Computed values

Within LDA, Zr3NiCu2Al3 [P-62m] is found to have a volume of 15.5 Å³ per atom.